* wurtzite CdTe [P63mc]: PBEsol volume of the unit cell (4 atoms) 137.2 Å³, volume per atom 34.31 Å³